We ran DFT-r2SCAN on IrPt3 [P4/nmm] and found that its energy above the hull (EAH) is 10 meV atom⁻¹, its crystal binding energy relative to isolated atoms is 6.03 eV per atom, its DOS at the Fermi level is 1.44 per eV per atom, its bare Sommerfeld coefficient is 13.60 mJ/(mol K²), its calculated density is 21.49 g/cm3 and its formation energy with SOC is 0.016 eV per atom. When monoclinic CaLa8S12 [Cc, No. 9] is calculated with DFT-r2SCAN, the energy above the hull (EAH) is 24 meV atom⁻¹, the crystal binding energy relative to isolated atoms is 5.76 eV per atom, the DOS at the Fermi level is 0.69 per eV per atom, the bare Sommerfeld coefficient is 34.0 mJ/(mol K²) and the calculated density is 5.09 g/cm3. When trigonal La3Te2S [P-3m1, No. 164] is calculated with r2SCAN+rVV10, the energy above the hull (EAH) is 22 meV atom⁻¹, the crystal binding energy relative to isolated atoms is 5.49 eV per atom, the DOS at the Fermi level is 0.66 per eV per atom, the bare Sommerfeld coefficient is 9.30 mJ/(mol K²), the calculated density is 6.34 g/cm3 and the formation energy with SOC is -2.024 eV per atom. We ran DFT-r2SCAN on rhombohedral Sr2Pt3Cu [R-3m, No. 166] and found that its energy above the hull (EAH) is 9 meV atom⁻¹, its crystal binding energy relative to isolated atoms is 4.87 eV per atom, its DOS at the Fermi level is 0.49 per eV per atom, its bare Sommerfeld coefficient is 6.90 mJ/(mol K²), its calculated density is 11.72 g/cm3 and its formation energy with SOC is -0.745 eV per atom. When tetragonal TiFeGa2 [P4/mmm, No. 123] is calculated with DFT-r2SCAN, the energy above the hull (EAH) is 15 meV atom⁻¹, the crystal binding energy relative to isolated atoms is 4.12 eV per atom, the DOS at the Fermi level is 0.27 per eV per atom, the bare Sommerfeld coefficient is 2.60 mJ/(mol K²) and the calculated density is 7.04 g/cm3. When Mo3Mn8Si8 [Pnma] is calculated with DFT-r2SCAN, the energy above the hull (EAH) is 0.0 meV atom⁻¹, the crystal binding energy relative to isolated atoms is 4.62 eV per atom, the DOS at the Fermi level is 0.36 per eV per atom, the bare Sommerfeld coefficient is 16.1 mJ/(mol K²) and the calculated density is 6.44 g/cm3. We ran DFT-r2SCAN on BaIrCuZn [R3m] and found that its energy above the hull (EAH) is 37 meV atom⁻¹, its crystal binding energy relative to isolated atoms is 3.87 eV per atom, its DOS at the Fermi level is 0.50 per eV per atom, its bare Sommerfeld coefficient is 4.76 mJ/(mol K²), its calculated density is 8.37 g/cm3 and its formation energy with SOC is -0.224 eV per atom. We ran DFT-r2SCAN on orthorhombic BaNiAl4 [Cmcm, No. 63] and found that its energy above the hull (EAH) is 177 meV atom⁻¹, its crystal binding energy relative to isolated atoms is 3.77 eV per atom, its DOS at the Fermi level is 0.35 per eV per atom, its bare Sommerfeld coefficient is 5.04 mJ/(mol K²) and its calculated density is 4.17 g/cm3. When monoclinic NbV2Ga2 [C2/m, No. 12] is calculated with DFT-r2SCAN, the energy above the hull (EAH) is 100 meV atom⁻¹, the crystal binding energy relative to isolated atoms is 4.53 eV per atom, the DOS at the Fermi level is 0.48 per eV per atom, the bare Sommerfeld coefficient is 5.70 mJ/(mol K²) and the calculated density is 7.46 g/cm3. We ran DFT-r2SCAN on rhombohedral Li3CaCoN3 [R-3, No. 148] and found that its energy above the hull (EAH) is 34 meV atom⁻¹, its crystal binding energy relative to isolated atoms is 3.75 eV per atom, its DOS at the Fermi level is 0.33 per eV per atom, its bare Sommerfeld coefficient is 6.24 mJ/(mol K²) and its calculated density is 3.09 g/cm3. We ran DFT-r2SCAN on Sc4Cu2ZnGa [R-3m] and found that its energy above the hull (EAH) is 10 meV atom⁻¹, its crystal binding energy relative to isolated atoms is 3.93 eV per atom, its DOS at the Fermi level is 0.63 per eV per atom, its bare Sommerfeld coefficient is 11.84 mJ/(mol K²) and its calculated density is 5.15 g/cm3. When tetragonal Ti3ZnAl2 [P4/mmm, No. 123] is calculated with DFT-r2SCAN, the energy above the hull (EAH) is 0.0 meV atom⁻¹, the crystal binding energy relative to isolated atoms is 4.17 eV per atom, the DOS at the Fermi level is 0.49 per eV per atom, the bare Sommerfeld coefficient is 6.90 mJ/(mol K²) and the calculated density is 4.58 g/cm3. When rhombohedral Ir2Cu3 [R-3m, No. 166] is calculated with DFT-r2SCAN, the energy above the hull (EAH) is 66 meV atom⁻¹, the crystal binding energy relative to isolated atoms is 5.12 eV per atom, the DOS at the Fermi level is 0.60 per eV per atom, the bare Sommerfeld coefficient is 7.05 mJ/(mol K²), the calculated density is 14.85 g/cm3 and the formation energy with SOC is 0.062 eV per atom. When monoclinic NiCuSn2 [P2_1/m, No. 11] is calculated with DFT-r2SCAN, the energy above the hull (EAH) is 106 meV atom⁻¹, the crystal binding energy relative to isolated atoms is 3.78 eV per atom, the DOS at the Fermi level is 0.35 per eV per atom, the bare Sommerfeld coefficient is 3.28 mJ/(mol K²), the calculated density is 8.76 g/cm3 and the formation energy with SOC is -0.010 eV per atom. When Pd7InS2 [I4/mmm] is calculated with DFT-r2SCAN, the energy above the hull (EAH) is 93 meV atom⁻¹, the crystal binding energy relative to isolated atoms is 4.01 eV per atom, the DOS at the Fermi level is 0.59 per eV per atom, the bare Sommerfeld coefficient is 13.8 mJ/(mol K²) and the calculated density is 9.64 g/cm3. When trigonal SrCaAg2Bi2 [P-3m1, No. 164] is calculated with r2SCAN+rVV10, the energy above the hull (EAH) is 15 meV atom⁻¹, the crystal binding energy relative to isolated atoms is 3.26 eV per atom, the DOS at the Fermi level is 0.02 per eV per atom, the bare Sommerfeld coefficient is 0.36 mJ/(mol K²), the calculated density is 7.55 g/cm3 and the formation energy with SOC is -0.645 eV per atom.